Q: What does r2SCAN+D3(BJ) give for HfPt₃S₈ (space group P3̄m1, no. 164)?
A: The unit cell volume is 233.8 Å³, the number of atoms in the cell is 12 and the volume per atom is 19.49 Å³.

Task: estimate the PET-MAD-S 1.6+D3(BJ) (machine-learned potential) result for ZnBeSe₂ (space group I4̄2d, no. 122).
Answer: unit cell volume 310.2 Å³, number of atoms in the cell 16 and volume per atom 19.39 Å³

Task: estimate the MACE-MPA-0 (machine-learned potential) result for ordered PbTi₀.₅Hf₀.₅O₃ (space group Pmm2, no. 25).
Answer: unit cell volume 139.7 Å³ and number of atoms in the cell 10

Q: What does r2SCAN give for HfV₃C₄ (space group Pm3̄m, no. 221)?
A: The unit cell volume (Z = 1) is 78.91 Å³.

Q: What does PBEsol give for SrAgSb (space group P6₃/mmc, no. 194)?
A: The unit cell volume is 164.8 Å³ and the number of atoms in the cell is 6.

Q: What does r2SCAN+rVV10 give for Rb₂SnI₂Br₂ (space group I4/mmm, no. 139)?
A: The unit cell volume (14 atoms) is 597.7 Å³.

Task: estimate the BLYP result for PbCdSSe (space group R3m, no. 160).
Answer: unit cell volume (hexagonal axes, Z = 3) 377.8 Å³

Q: What does r2SCAN give for Pb₂AlNbO₆ (space group Fm3̄m, no. 225)?
A: The unit cell volume (40 atoms) is 482.9 Å³.

Q: What does HSE06+D3 give for MgIn₄Se₆ (space group P3̄m1, no. 164)?
A: The unit cell volume is 294.5 Å³, the number of formula units Z is 1 and the volume per atom is 26.77 Å³.

Task: estimate the r2SCAN+U result for Ag2CuFeF7 (space group C2/c).
Answer: unit cell volume 587.0 Å³ and number of formula units Z 4

Q: What does MACE-MPA-0 (machine-learned potential) give for LuSi (space group Cmcm)?
A: The unit cell volume is 164.2 Å³ and the number of atoms in the cell is 8.

Q: What does PET-OMAD-S (machine-learned potential) give for ScAgSn (space group P6̄2m, no. 189)?
A: The unit cell volume (9 atoms) is 185.6 Å³.